At the DFT (r2SCAN) level, As1 Hf1 Ni5 (space group P4/mmm, tetragonal) shows a plasma frequency of 2.56 eV, a rms Fermi velocity of 2.41 ×10⁵ m/s, a resistivity times mean free path of 21.1 ×10⁻¹⁶ Ω m², a lowest plasma frequency of 2.50 eV, a highest plasma frequency of 2.59 eV and a resistivity times mean free path along best axis of 18.9 ×10⁻¹⁶ Ω m². According to DFT (r2SCAN), Pd12Au3Sb (space group P4/mmm) has a plasma frequency of 4.15 eV, a rms Fermi velocity of 3.24 ×10⁵ m/s, a resistivity times mean free path of 11.4 ×10⁻¹⁶ Ω m², a lowest plasma frequency of 3.97 eV, a highest plasma frequency of 4.23 eV and a resistivity times mean free path along best axis of 11.1 ×10⁻¹⁶ Ω m². According to DFT (r2SCAN), Ni2 Sb1 Zr1 (space group P6_3/mmc, hexagonal) has a plasma frequency of 3.16 eV, a rms Fermi velocity of 2.86 ×10⁵ m/s, a resistivity times mean free path of 15.9 ×10⁻¹⁶ Ω m², a lowest plasma frequency of 1.88 eV, a highest plasma frequency of 3.63 eV and a resistivity times mean free path along best axis of 12.4 ×10⁻¹⁶ Ω m². According to DFT (r2SCAN), Hf2 P2 Ti1 (space group P4/mbm, tetragonal) has a plasma frequency of 2.57 eV, a rms Fermi velocity of 3.73 ×10⁵ m/s, a resistivity times mean free path of 29.9 ×10⁻¹⁶ Ω m², a lowest plasma frequency of 2.48 eV, a highest plasma frequency of 2.62 eV and a resistivity times mean free path along best axis of 29.8 ×10⁻¹⁶ Ω m². At the DFT (r2SCAN) level, Co6CuGa5 (space group Immm) shows a plasma frequency of 2.92 eV, a rms Fermi velocity of 3.16 ×10⁵ m/s, a resistivity times mean free path of 19.7 ×10⁻¹⁶ Ω m², a lowest plasma frequency of 2.33 eV, a highest plasma frequency of 3.73 eV and a resistivity times mean free path along best axis of 12.6 ×10⁻¹⁶ Ω m². At the DFT (r2SCAN) level, C3 Mg1 Zr4 (space group R-3m, rhombohedral) shows a plasma frequency of 2.64 eV, a rms Fermi velocity of 3.92 ×10⁵ m/s, a resistivity times mean free path of 29.7 ×10⁻¹⁶ Ω m², a lowest plasma frequency of 2.16 eV, a highest plasma frequency of 2.85 eV and a resistivity times mean free path along best axis of 25.8 ×10⁻¹⁶ Ω m². According to DFT (r2SCAN), Ag3 Au2 Y4 (space group P-3m1, trigonal) has a plasma frequency of 3.35 eV, a rms Fermi velocity of 3.71 ×10⁵ m/s, a resistivity times mean free path of 17.8 ×10⁻¹⁶ Ω m², a lowest plasma frequency of 3.17 eV, a highest plasma frequency of 3.44 eV and a resistivity times mean free path along best axis of 17.4 ×10⁻¹⁶ Ω m². At the DFT (r2SCAN) level, Ba3 Sn3 Zn2 (space group Cmcm, orthorhombic) shows a plasma frequency of 0.81 eV, a rms Fermi velocity of 5.16 ×10⁵ m/s, a resistivity times mean free path of 424 ×10⁻¹⁶ Ω m², a lowest plasma frequency of 0.48 eV, a highest plasma frequency of 1.18 eV and a resistivity times mean free path along best axis of 225 ×10⁻¹⁶ Ω m². At the DFT (r2SCAN) level, Mg1 Rh1 Ru1 Ta1 (space group F-43m, cubic) shows a plasma frequency of 1.72 eV, a rms Fermi velocity of 4.69 ×10⁵ m/s and a resistivity times mean free path of 80.1 ×10⁻¹⁶ Ω m². At the DFT (r2SCAN) level, Pd7Bi2SbAs2 (space group I4/mmm) shows a plasma frequency of 4.53 eV, a rms Fermi velocity of 6.00 ×10⁵ m/s, a resistivity times mean free path of 16.4 ×10⁻¹⁶ Ω m², a lowest plasma frequency of 1.77 eV, a highest plasma frequency of 5.41 eV and a resistivity times mean free path along best axis of 11.8 ×10⁻¹⁶ Ω m². At the DFT (r2SCAN) level, In3 Pt12 Rh1 (space group P4/mmm, tetragonal) shows a plasma frequency of 3.29 eV, a rms Fermi velocity of 2.86 ×10⁵ m/s, a resistivity times mean free path of 14.4 ×10⁻¹⁶ Ω m², a lowest plasma frequency of 2.79 eV, a highest plasma frequency of 3.51 eV and a resistivity times mean free path along best axis of 12.8 ×10⁻¹⁶ Ω m². At the DFT (r2SCAN) level, Ag1 Ga1 Zn6 (space group R-3, rhombohedral) shows a plasma frequency of 6.84 eV, a rms Fermi velocity of 10.7 ×10⁵ m/s, a resistivity times mean free path of 12.0 ×10⁻¹⁶ Ω m², a lowest plasma frequency of 6.70 eV, a highest plasma frequency of 7.10 eV and a resistivity times mean free path along best axis of 11.1 ×10⁻¹⁶ Ω m². At the r2SCAN+U level, CoPtCrO6 (space group C2/c) shows a plasma frequency of 1.23 eV, a rms Fermi velocity of 1.69 ×10⁵ m/s, a resistivity times mean free path of 58.1 ×10⁻¹⁶ Ω m², a lowest plasma frequency of 0.92 eV, a highest plasma frequency of 1.55 eV and a resistivity times mean free path along best axis of 37.7 ×10⁻¹⁶ Ω m². According to DFT (r2SCAN), Hf2ZrZn3 (space group P4/mmm) has a plasma frequency of 2.15 eV, a rms Fermi velocity of 4.11 ×10⁵ m/s, a resistivity times mean free path of 45.4 ×10⁻¹⁶ Ω m², a lowest plasma frequency of 2.02 eV, a highest plasma frequency of 2.22 eV and a resistivity times mean free path along best axis of 44.2 ×10⁻¹⁶ Ω m². According to DFT (r2SCAN), Ba2Pd4In5 (space group Fmmm) has a plasma frequency of 3.90 eV, a rms Fermi velocity of 5.40 ×10⁵ m/s, a resistivity times mean free path of 18.7 ×10⁻¹⁶ Ω m², a lowest plasma frequency of 3.49 eV, a highest plasma frequency of 4.26 eV and a resistivity times mean free path along best axis of 16.8 ×10⁻¹⁶ Ω m². According to r2SCAN+rVV10, Bi4 Ca2 Hf1 Y1 (space group P2/m, monoclinic) has a plasma frequency of 2.83 eV, a rms Fermi velocity of 5.83 ×10⁵ m/s, a resistivity times mean free path of 38.4 ×10⁻¹⁶ Ω m², a lowest plasma frequency of 2.23 eV, a highest plasma frequency of 3.10 eV and a resistivity times mean free path along best axis of 30.7 ×10⁻¹⁶ Ω m². According to DFT (r2SCAN), Ga2 Mg2 Zn1 (space group Amm2, orthorhombic) has a plasma frequency of 8.33 eV, a rms Fermi velocity of 12.5 ×10⁵ m/s, a resistivity times mean free path of 9.42 ×10⁻¹⁶ Ω m², a lowest plasma frequency of 7.49 eV, a highest plasma frequency of 9.26 eV and a resistivity times mean free path along best axis of 7.86 ×10⁻¹⁶ Ω m². At the DFT (r2SCAN) level, Mn1 Rh4 Zn3 (space group Pmmm, orthorhombic) shows a plasma frequency of 4.87 eV, a rms Fermi velocity of 4.75 ×10⁵ m/s, a resistivity times mean free path of 10.9 ×10⁻¹⁶ Ω m², a lowest plasma frequency of 4.01 eV, a highest plasma frequency of 5.69 eV and a resistivity times mean free path along best axis of 7.71 ×10⁻¹⁶ Ω m². According to DFT (r2SCAN), Al1 Co2 Sc1 (space group Fm-3m, cubic) has a plasma frequency of 3.31 eV, a rms Fermi velocity of 4.04 ×10⁵ m/s and a resistivity times mean free path of 20.3 ×10⁻¹⁶ Ω m². At the DFT (r2SCAN) level, Ga8 Zn3 (space group Pm-3m, cubic) shows a plasma frequency of 7.40 eV, a rms Fermi velocity of 11.2 ×10⁵ m/s and a resistivity times mean free path of 10.5 ×10⁻¹⁶ Ω m². According to DFT (r2SCAN), Ti2VCo3 (space group P4/mmm) has a plasma frequency of 3.66 eV, a rms Fermi velocity of 3.94 ×10⁵ m/s, a resistivity times mean free path of 15.5 ×10⁻¹⁶ Ω m², a lowest plasma frequency of 3.44 eV, a highest plasma frequency of 3.77 eV and a resistivity times mean free path along best axis of 14.6 ×10⁻¹⁶ Ω m². According to DFT (r2SCAN), La1 Si4 Y2 (space group Immm, orthorhombic) has a plasma frequency of 3.11 eV, a rms Fermi velocity of 4.74 ×10⁵ m/s, a resistivity times mean free path of 27.2 ×10⁻¹⁶ Ω m², a lowest plasma frequency of 2.07 eV, a highest plasma frequency of 4.10 eV and a resistivity times mean free path along best axis of 15.2 ×10⁻¹⁶ Ω m². According to DFT (r2SCAN), Ba1 In2 Rh1 Zn1 (space group P4/mmm, tetragonal) has a plasma frequency of 3.24 eV, a rms Fermi velocity of 3.95 ×10⁵ m/s, a resistivity times mean free path of 20.7 ×10⁻¹⁶ Ω m², a lowest plasma frequency of 3.22 eV, a highest plasma frequency of 3.27 eV and a resistivity times mean free path along best axis of 20.6 ×10⁻¹⁶ Ω m². According to DFT (r2SCAN), Ga8 In2 Zn1 (space group P4/mmm, tetragonal) has a plasma frequency of 7.65 eV, a rms Fermi velocity of 11.3 ×10⁵ m/s, a resistivity times mean free path of 10.0 ×10⁻¹⁶ Ω m², a lowest plasma frequency of 5.83 eV, a highest plasma frequency of 8.42 eV and a resistivity times mean free path along best axis of 8.45 ×10⁻¹⁶ Ω m². At the DFT (r2SCAN) level, Co1 W1 (space group R-3m, rhombohedral) shows a plasma frequency of 1.84 eV, a rms Fermi velocity of 1.50 ×10⁵ m/s, a resistivity times mean free path of 24.4 ×10⁻¹⁶ Ω m², a lowest plasma frequency of 1.67 eV, a highest plasma frequency of 1.92 eV and a resistivity times mean free path along best axis of 21.7 ×10⁻¹⁶ Ω m². According to DFT (r2SCAN), N1 Pd1 Ti2 Zr1 (space group P4/mmm, tetragonal) has a plasma frequency of 3.41 eV, a rms Fermi velocity of 3.40 ×10⁵ m/s, a resistivity times mean free path of 16.1 ×10⁻¹⁶ Ω m², a lowest plasma frequency of 3.37 eV, a highest plasma frequency of 3.49 eV and a resistivity times mean free path along best axis of 15.9 ×10⁻¹⁶ Ω m². According to DFT (r2SCAN), Ca2 Cu1 Mg2 (space group Ibam, orthorhombic) has a plasma frequency of 4.03 eV, a rms Fermi velocity of 4.96 ×10⁵ m/s, a resistivity times mean free path of 16.6 ×10⁻¹⁶ Ω m², a lowest plasma frequency of 3.48 eV, a highest plasma frequency of 4.64 eV and a resistivity times mean free path along best axis of 12.8 ×10⁻¹⁶ Ω m². At the DFT (r2SCAN) level, B4 C4 Nb7 (space group Immm, orthorhombic) shows a plasma frequency of 3.74 eV, a rms Fermi velocity of 5.48 ×10⁵ m/s, a resistivity times mean free path of 20.5 ×10⁻¹⁶ Ω m², a lowest plasma frequency of 1.89 eV, a highest plasma frequency of 4.51 eV and a resistivity times mean free path along best axis of 14.2 ×10⁻¹⁶ Ω m². According to DFT (r2SCAN), Cu1 Ru1 Zn4 (space group Cmmm, orthorhombic) has a plasma frequency of 4.66 eV, a rms Fermi velocity of 6.22 ×10⁵ m/s, a resistivity times mean free path of 15.3 ×10⁻¹⁶ Ω m², a lowest plasma frequency of 3.75 eV, a highest plasma frequency of 5.91 eV and a resistivity times mean free path along best axis of 10.2 ×10⁻¹⁶ Ω m². At the DFT (r2SCAN) level, In1 Mg6 Rh5 (space group Immm, orthorhombic) shows a plasma frequency of 4.19 eV, a rms Fermi velocity of 6.65 ×10⁵ m/s, a resistivity times mean free path of 20.2 ×10⁻¹⁶ Ω m², a lowest plasma frequency of 3.78 eV, a highest plasma frequency of 4.58 eV and a resistivity times mean free path along best axis of 17.6 ×10⁻¹⁶ Ω m². At the DFT (r2SCAN) level, Nb6 Rh1 Ti1 (space group Cmmm, orthorhombic) shows a plasma frequency of 5.06 eV, a rms Fermi velocity of 4.06 ×10⁵ m/s, a resistivity times mean free path of 8.63 ×10⁻¹⁶ Ω m², a lowest plasma frequency of 4.30 eV, a highest plasma frequency of 6.19 eV and a resistivity times mean free path along best axis of 6.34 ×10⁻¹⁶ Ω m². According to DFT (r2SCAN), Ni1 Sc2 Sn6 (space group Cmmm, orthorhombic) has a plasma frequency of 4.36 eV, a rms Fermi velocity of 7.32 ×10⁵ m/s, a resistivity times mean free path of 19.9 ×10⁻¹⁶ Ω m², a lowest plasma frequency of 2.92 eV, a highest plasma frequency of 5.15 eV and a resistivity times mean free path along best axis of 14.6 ×10⁻¹⁶ Ω m².